Simulation summary

Within DFT-r2SCAN, YNiH3 in Cmcm is found to have a net magnetization of 0.16 μB per atom.